Calculated properties

GaTi$_{3}$N$_{2}$ (P6$_{3}$/mmc) | DFT (r2SCAN) | spread of the superconducting gap over the Fermi surface in r2SCAN, with any correction for spin-orbit coupling 42 % | London penetration depth without defects in r2SCAN, with any correction for spin-orbit coupling 90 nm | coherence length without defects in r2SCAN, with any correction for spin-orbit coupling 41 nm | product of λ and the phonons' mean square energy in r2SCAN, with any correction for spin-orbit coupling 1200 meV² | logarithmic mean energy of the phonons that couple 35.6 meV